RhPt2Zn (R-3m)
functional: DFT-PBEsol
formation energy: -0.2 eV per atom

GaB3Sb2As2 (Cm), +2% uniaxial strain along [010]
functional: LAK
calculated band gap: 0.3 eV

V4FeRu (P4/mmm)
functional: DFT-r2SCAN
unscreened plasma energy of free electrons: 4.27 eV
least unscreened plasma energy over polarisations: 3.60 eV
lowest plasmon: 11.15 eV
sunlight absorbed by an opaque piece: 38 %
daylight through a 10 nm film: 12 %
width of hyperbolic range: 0.00 eV

Sr7Pd4O15 (Pc, no. 7)
functional: DFT-HSE06
calculated least direct gap: 2.70 eV
calculated band gap with spin-orbit coupling: 2.64 eV

CaFeO2Cl (C2/m, no. 12)
functional: r2SCAN+U
shear modulus: 29.1 GPa
Young's modulus: 77.1 GPa
Poisson ratio: 0.32
density: 3.33 g/cm³
hydrostatic bulk modulus: 69.3 GPa
universal anisotropy index: 1.0

Sc6PSe2S3 (C2/m)
functional: DFT-r2SCAN
electrons per atom (filled shells, S 3p): 4.8
band centre from the Fermi level (filled shells, S 3p): -5.60 eV

Cd4GeS6 (Cc, no. 9)
functional: DFT-r2SCAN
gap slope with pressure: 26.0 meV/GPa
calculated gap slope with log volume: -1.04 eV
calculated least direct gap slope with log volume: -1.04 eV
hydrostatic bulk modulus: 40.2 GPa

AgInS2 (110)/CdSnP2 (110) stack
functional: r2SCAN+rVV10
remark: not checked against measurements
valence offset (film less substrate): -0.28 eV
conduction offset (film less substrate): -0.32 eV